Computed values

Task: estimate the DFT-r2SCAN result for tetragonal intermetallic Ti2Mo2Ni in I4/mmm.
Answer: product of resistivity and electron mean free path along the least favourable axis 24.1 ×10⁻¹⁶ Ω m²